Computed values

r2SCAN gives Pb2Cs2Si4O11 (space group No. 5) a crystal density of 4.66 g/cm3 and a cohesive energy of 5.53 eV/atom.

r2SCAN gives Hf2PbO5 (space group No. 12) a crystal density of 9.54 g/cm3 and an E_compound − E_competing phases of 69 meV/atom.

r2SCAN+rVV10 gives MoTaNaO6 (space group No. 8) a crystal density of 5.48 g/cm3, an E_compound − E_competing phases of 73 meV/atom and a cohesive energy of 6.12 eV/atom.

r2SCAN+D3 predicts that H6P3O5Cl3 (space group No. 1) has a crystal density of 1.87 g/cm3.

vdW-DF-cx gives Ca5Ge5H2Br14 (space group No. 156) a crystal density of 3.65 g/cm3 and an E_compound − E_competing phases of 44 meV/atom.

r2SCAN predicts that In2AuAgTh2 (space group No. 186) has a crystal density of 10.39 g/cm3, a cohesive energy of 4.34 eV/atom and a N(EF) of 0.09 per eV per atom.

r2SCAN gives Al2TcSc (space group No. 225) a crystal density of 5.17 g/cm3, an E_compound − E_competing phases of 147 meV/atom, a cohesive energy of 4.78 eV/atom and a N(EF) of 0.66 per eV per atom.

r2SCAN+rVV10 predicts that cotunnite-type BaCl2 has a crystal density of 3.99 g/cm3, an E_compound − E_competing phases of -2892 meV/atom and a cohesive energy of 4.65 eV/atom. Measurements on BaCl2 (Pnma) find a density of 3.9 g/cm³ (given as relative density) and a cohesive energy of 1282 kJ/mol, or 4.429 eV per atom (298 K, standard enthalpy of atomisation).

r2SCAN gives Pb6AgGd (space group No. 225) a crystal density of 11.00 g/cm3, an E_compound − E_competing phases of 83 meV/atom, a cohesive energy of 3.08 eV/atom and a N(EF) of 0.61 per eV per atom.

r2SCAN predicts that Ir2Ca6Ge (space group No. 140) has a crystal density of 4.78 g/cm3, a cohesive energy of 3.81 eV/atom and a N(EF) of 0.46 per eV per atom.

r2SCAN+U gives VBa2O4 (space group No. 139) a crystal density of 6.09 g/cm3 and an E_compound − E_competing phases of 21 meV/atom.

PBEsol gives TiBr2 (space group No. 225) a crystal density of 4.989 g/cm3, an avg. NN distance rNN of 2.821 Å, a lattice parameter a of 6.515 Å and a mean distance d_avg of the 10 nearest atoms from the Br site of 3.083 Å. In experiments on TiBr2 (CdI2 type, P-3m1), the density is 4.66 g/cm³ (X-ray diffraction).

r2SCAN+U gives Mn5Cs3O12 (space group No. 1) a crystal density of 3.88 g/cm3.

r2SCAN+rVV10 predicts that MnBi2O3F3 (space group No. 9) has a crystal density of 8.05 g/cm3, an E_compound − E_competing phases of 41 meV/atom and a cohesive energy of 4.35 eV/atom.

r2SCAN+rVV10 gives Tl3AsTe3 (space group No. 198) a crystal density of 7.61 g/cm3 and a cohesive energy of 2.75 eV/atom.

r2SCAN predicts that GaCuSi2As4 (space group No. 121) has a crystal density of 4.82 g/cm3, an E_compound − E_competing phases of 18 meV/atom and a cohesive energy of 3.62 eV/atom.

r2SCAN predicts that Zn3V2O8 (space group Imm2) has a crystal density of 4.78 g/cm3 and a cohesive energy of 4.89 eV/atom. In the lab, Zn3V2O8 (Cmce) shows a density of 5000 kg/m³.

PBE predicts that BeNa2H4 (space group No. 70) has a crystal density of 1.23 g/cm3, an E_compound − E_competing phases of 20 meV/atom and a cohesive energy of 2.35 eV/atom.

r2SCAN+rVV10 predicts that KC8Br (space group No. 65) has a crystal density of 2.50 g/cm3, an E_compound − E_competing phases of 45 meV/atom, a cohesive energy of 6.76 eV/atom and a N(EF) of 0.00 per eV per atom.

r2SCAN predicts that MnRbF6 (space group No. 2) has a crystal density of 3.57 g/cm3, an E_compound − E_competing phases of 11 meV/atom and a cohesive energy of 3.68 eV/atom.

r2SCAN+rVV10 predicts that V2Nb3K3O14 (space group No. 164) has a crystal density of 3.68 g/cm3, an E_compound − E_competing phases of 69 meV/atom and a cohesive energy of 5.99 eV/atom.

r2SCAN+rVV10 predicts that HgMgPO4 (space group No. 2) has a crystal density of 5.76 g/cm3, an E_compound − E_competing phases of 26 meV/atom and a cohesive energy of 4.77 eV/atom.

r2SCAN gives CsLaSe2O8 (space group No. 14) a crystal density of 4.52 g/cm3, an E_compound − E_competing phases of -37 meV/atom and a cohesive energy of 4.43 eV/atom.

r2SCAN+rVV10 predicts that Co3O5 (space group P-1) has a crystal density of 6.19 g/cm3, an E_compound − E_competing phases of 27 meV/atom and a cohesive energy of 4.94 eV/atom.